MnIn₂AlSe₆ (No. 15)
functional: r2SCAN+rVV10
net magnetic moment: 4.0 μB per formula unit

BaZnPb (No. 194)
functional: PBE
M_tot: 0.00 μB per formula unit

Co₂FeNi₆ (No. 12)
functional: MS-B86bl
remark: another spin order may be lower
magnetic moment: 10.41 μB per formula unit

AgScSe₂ (No. 227)
functional: r2SCAN
net magnetic moment: 0.00 μB/formula unit

Cs2P2Se6 (Immm)
functional: r2SCAN+rVV10
magnetic moment: 0.00 μB per formula unit

Sr₂PbV₂O₈ (No. 160)
functional: r2SCAN+U
total spin moment per formula unit: 0.00 μB

ScMg₂ (No. 194)
functional: r2SCAN
magnetic moment: 0.52 μB/formula unit

Ni₃MnFe₂O₈ (No. 74)
functional: HSE06
magnetic moment per formula unit: 0.00 μB

rhombohedral LaOF
functional: HSE06
net magnetic moment: 0.00 μB per formula unit

cubic perovskite CsHgF₃ (No. 221)
functional: PBE
M_tot: 0.00 μB per formula unit

NaCe₄S₅ (No. 87)
functional: r2SCAN
net moment: 2.37 μB/formula unit

Ti2VSe6 (C2/m)
functional: HSE06
remark: other calculations of this phase find no net moment
magnetic moment per formula unit: 1.56 μB

cubic LaCoO3 (Pm-3m)
functional: PBE
remark: doubtful; other calculations of this phase find no net moment
magnetic moment per formula unit: 1.43 μB

LiYMgPt (No. 216)
functional: r2SCAN
total spin moment: 0.00 μB per formula unit

Rb3YU2S6 (C2/m)
functional: r2SCAN+rVV10
magnetic moment: 6.0 μB per formula unit

Ca₃CuSi₅ (No. 189)
functional: r2SCAN
M_tot: 0.00 μB per formula unit

Pb₃Ni₂O₅ (No. 65)
functional: BEEF-vdW
remark: another spin order may be lower
total spin moment: 0.60 μB per formula unit

BaMgZn (No. 62)
functional: PBE
net magnetic moment: 0.00 μB/formula unit

Rb₂UO₄ (No. 139)
functional: r2SCAN
magnetic moment per formula unit: 0.00 μB

Mg₃RuO₅ (No. 12)
functional: r2SCAN
remark: the magnetic order is undecided
magnetic moment per formula unit: 0.01 μB

Cr₃MnSe₈ (No. 166)
functional: LDA
net moment m per formula unit: 9.44 Bohr magnetons

TiW₂N₄ (No. 58)
functional: r2SCAN
magnetic moment per formula unit: 0.00 μB

VReS₂Te₂ (No. 187)
functional: PBE
remark: another spin order may be lower
total magnetic moment: 0.86 μB per formula unit

Ba₃Ge₂Si₂Se (No. 62)
functional: r2SCAN
total spin moment per formula unit: 0.00 μB

MgMn₂O₄ (No. 8)
functional: r2SCAN+U
net moment: 0.00 μB/formula unit

AgAu₂Sc₃O₆ (No. 12)
functional: r2SCAN
magnetic moment per formula unit: 0.00 μB

312 MAX phase Ti₃GeC₂
functional: HSEsol
total spin moment: 0.00 μB/formula unit

MgAl₂S₄ (No. 164)
functional: r2SCAN
net moment m per formula unit: 0.00 Bohr magnetons

Ba₃SrAg₈Si₄S₁₆ (No. 16)
functional: r2SCAN+rVV10
total spin moment: 0.00 μB/formula unit

RbBeMnS₃ (No. 63)
functional: r2SCAN
net magnetic moment: 0.00 μB/formula unit

C15 TiFe₂
functional: r2SCAN
net moment m per formula unit: 3.39 Bohr magnetons

MgFe2O4 (Cmcm)
functional: PBE
total magnetic moment per formula unit: 0.00 μB